Simulation summary

At the HSE level, Bi<sub>3</sub>In<sub>3</sub>S<sub>8</sub> (R-3m) shows a theoretical band gap of 0.00 eV.
At the GGA-PBEsol level, LuPd<sub>2</sub>Sb (Fm-3m) shows a theoretical band gap of 0.00 eV.
According to LAK, Ta2WV (P4/mmm) has a formation enthalpy of -0.02 eV atom⁻¹.
According to r²SCAN+DMFT at 600 K with a fixed double counting, Fe6SiB (P21/m) (double counting: fixed, bands: r2scan, kelvin: 600) has a proportion of states on the magnetic ions at the poorer edge of the DMFT band gap, defined as 0 if the gap is absent or set by a broad band of 0.00 %.
At the HSE level, Tl<sub>2</sub>In<sub>2</sub>Ga<sub>2</sub>Te<sub>9</sub> (P-4) shows a theoretical minimum vertical gap between the valence and conduction bands of 1.57 eV.
According to r²SCAN, Fe<sub>7</sub>Pd<sub>6</sub> (Pbam) has a net magnetization of 1.71 μB per atom.
At the r²SCAN+rVV10 level, amorphous Si–O–H (74 at.% Si, 7 at.% O and 19 at.% H, 2.153 g/cc) (remark: a learned potential made the glass) shows an E of 85.367 GPa, an average CN of 3.822, an average bond distance of 2.279 Å, a formation energy relative to the pure elements of -0.079 eV atom⁻¹ and a P of 1.613 GPa.
According to SevenNet-0+D3(BJ) (machine-learned potential), a sheet of ZnBi2F12 (P-1) (1 layer) has a cleaving energy of 0.03 J m-2.
According to r²SCAN, an Ir/ZnO(0001) Schottky junction has an interface energy E<sub>int</sub> of 2.41 J m-2.
According to r²SCAN+rVV10 with HSE06 band edges, O vacancy in C2H4CdN8O2 (P-1) (site 2i at 0.15 0.42 0.7, in equilibrium with the phases into which the crystal would decompose) has a formation energy for E<sub>F</sub> in the middle of the band gap of 1.32 eV.
According to r²SCAN+rVV10, Te<sub>2</sub>O<sub>5</sub>(001) deposited on BP(110) has a work of separation per unit area of 1.36 J m-2 and a shortest nearest-neighbour distance across the interface of 1.45 Å.
At the r²SCAN level, In3Al2P3As2 (Cm) shows a formation enthalpy of -0.49 eV atom⁻¹.
According to r²SCAN+rVV10, ordered K<sub>0.625</sub>Na<sub>0.375</sub>Br (R-3m) has a formation enthalpy of -1.89 eV atom⁻¹.
According to r²SCAN, Cr<sub>2</sub>RuN (R3m) has a resistivity–mean free path product along the worst axis of 24.0 ×10⁻¹⁶ Ω m².
According to GGA-PBEsol, Cs<sub>3</sub>K<sub>2</sub>AuSb<sub>2</sub> (R-3m) (-1.2% biaxial strain in the (0001) plane) has a theoretical E<sub>g</sub>^dir of 1.409 eV.
At the r²SCAN+U level, K<sub>2</sub>CdFeO<sub>4</sub> (I-4) shows a conduction-band effective mass of 11.00 m₀.